{"formula": "RbCd(NO2)3", "sg": "R3", "xc": "r2SCAN+rVV10", "unit cell volume (hexagonal axes) [Å³]": 449.1, "number of formula units Z": 3, "volume per atom [Å³]": 13.61}
{"formula": "V5Fe4Co", "sg": "P4/mmm", "xc": "DFT (r2SCAN)", "unit cell volume (Z = 1) [Å³]": 124.1}
{"formula": "Ag2Cu3", "sg": "R-3m", "xc": "DFT (r2SCAN)", "unit cell volume (hexagonal axes, Z = 3) [Å³]": 209.7}
{"formula": "ScZrP2", "sg": "R-3m", "xc": "DFT-PBEsol", "unit cell volume (hexagonal axes) [Å³]": 215.1, "number of formula units Z": 3}
{"formula": "Ba2OTe", "sg": "P4/nmm", "xc": "MACE-MPA-0+D3(BJ) (machine-learned potential)", "unit cell volume [Å³]": 256.2, "number of atoms in the cell": 8}
{"formula": "Hf2Pt6B", "sg": "Fm-3m", "xc": "DFT (r2SCAN)", "unit cell volume [Å³]": 559.8, "number of atoms in the cell": 36}
{"formula": "KSbN2", "sg": "Fd-3m", "xc": "DFT (LDA)", "unit cell volume (32 atoms) [Å³]": 701.3}
{"formula": "Na2CdGeS4", "sg": "I-42m", "xc": "MACE-MPA-0 (machine-learned potential)", "unit cell volume [Å³]": 354.3, "number of formula units Z": 2}